First-principles data

Compound & Symmetry & Method & Remark & Result \\
\hline
trigonal LaRuSbO6 & P312 & r2SCAN & - & volume of the conventional unit cell 124.9 Å³; number of atoms in the cell 9; volume per atom 13.88 Å³ \\
TiAs2O6H2 & P-3 & SevenNet-0+D3(BJ) (machine-learned potential) & - & volume of the conventional unit cell 144.2 Å³; number of formula units Z 1; volume per atom 13.11 Å³ \\
hexagonal LiY6Ag & P-6m2 & SevenNet-l3i5 (machine-learned potential) & - & volume of the conventional unit cell (8 atoms) 230.9 Å³ \\
trigonal TaWSi2C4 & P3m1 & HSE06 & - & volume of the conventional unit cell (Z = 1) 94.17 Å³; volume per atom 11.77 Å³ \\
monoclinic Ba2Pt2Ga2SnPbGe2 & C2 & PET-OMAD-S (machine-learned potential) & - & volume of the conventional unit cell 466.7 Å³; number of formula units Z 2 \\
MgPd2Al & Fm-3m & PBE & - & volume of the conventional unit cell 243.5 Å³; number of atoms in the cell 16 \\
trigonal PtCuNi & P3m1 & HSE06 & doubtful & volume of the conventional unit cell (6 atoms) 79.83 Å³ \\
FeCo3Sb12 & R-3 & r2SCAN & - & volume of the conventional unit cell (hexagonal axes, Z = 3) 1126 Å³ \\
hexagonal Th2Ni17 & P6_3/mmc & r2SCAN & - & volume of the conventional unit cell 476.1 Å³; number of atoms in the cell 38 \\
triclinic Cu2Mn5O12 & P-1 & r²SCAN+U & - & volume of the conventional unit cell (19 atoms) 213.0 Å³; volume per atom 11.21 Å³ \\
EuPt2As2 & P4/nmm & r2SCAN & - & volume of the conventional unit cell (Z = 2) 195.6 Å³ \\
trigonal Ta2W2S7Te & P3m1 & r²SCAN+D3(BJ) & - & volume of the conventional unit cell (12 atoms) 234.7 Å³; volume per atom 19.56 Å³ \\
tetragonal PbCdHg2Se4 & I-42m & PBEsol & - & volume of the conventional unit cell 497.3 Å³; number of formula units Z 2; volume per atom 31.08 Å³ \\
triclinic SmHgW2O8 & P-1 & r²SCAN+rVV10 & - & volume of the conventional unit cell (Z = 2) 371.3 Å³ \\
orthorhombic Cu2In2O5 & Pna2_1 & r2SCAN & - & volume of the conventional unit cell (Z = 4) 428.8 Å³; volume per atom 11.91 Å³ \\
tetragonal Pt2Ni2GeSi3 & P4mm & PBE & - & volume of the conventional unit cell 110.7 Å³; number of atoms in the cell 8; volume per atom 13.84 Å³ \\
monoclinic Na2LaBiS4 & C2 & r²SCAN+rVV10 & - & volume of the conventional unit cell 387.2 Å³; number of atoms in the cell 16 \\
orthorhombic zinc monoarsenide & Pbca & LAK & - & volume of the conventional unit cell (16 atoms) 329.6 Å³ \\
orthorhombic cesium tetrathioantimonate & Pnma & r²SCAN+rVV10 & - & volume of the conventional unit cell 1144 Å³; number of atoms in the cell 32 \\
orthorhombic LaSeCl & Pnma & HISS+SOC & - & volume of the conventional unit cell (12 atoms) 301.8 Å³; volume per atom 25.15 Å³ \\
monoclinic Li4BaSb2 & C2/m & r2SCAN & - & volume of the conventional unit cell (Z = 2) 348.0 Å³ \\
monoclinic Rh4GeAs3 & Pm & r2SCAN & - & volume of the conventional unit cell 123.5 Å³; number of formula units Z 1 \\
Cs2PbHfSe4 & P2/m & LDA & - & volume of the conventional unit cell 242.4 Å³; number of formula units Z 1 \\
trigonal InGa3P3Sb & P3m1 & PBEsol & - & volume of the conventional unit cell 187.4 Å³; number of formula units Z 1 \\
rhombohedral Ba6Bi2Mg2Te5 & R-3m & r²SCAN+rVV10 & - & volume of the conventional unit cell (hexagonal axes) 1804 Å³; number of formula units Z 3; volume per atom 40.09 Å³ \\
CeRhAs & F-43m & r2SCAN & - & volume of the conventional unit cell 257.9 Å³; number of atoms in the cell 12 \\
niobium & - & PBE & - & volume of the conventional unit cell 36.23 Å³; number of atoms in the cell 2; volume per atom 18.11 Å³ \\
monoclinic Eu2ZnH4Br2 & C2 & r2SCAN & - & volume of the conventional unit cell 318.6 Å³; number of formula units Z 2 \\
monoclinic AlGaAs2 & Pm & GFN1-xTB (tight binding) & - & volume of the conventional unit cell 364.9 Å³; number of formula units Z 4 \\
orthorhombic LaInOSe2 & Aem2 & r2SCAN & - & volume of the conventional unit cell 463.2 Å³; number of formula units Z 4 \\
WNbAl6 & C2/m & PBEsol & - & volume of the conventional unit cell (Z = 2) 244.1 Å³; volume per atom 15.26 Å³ \\
ZrNH & P4/nmm & LDA & - & volume of the conventional unit cell 66.06 Å³; number of formula units Z 2 \\